DFT results

Crystal, Symmetry, Functional, Cell volume [Å³], Number of atoms in the cell
NaCu2CmF8, "I422, #97", r2SCAN meta-GGA, 308.6, 24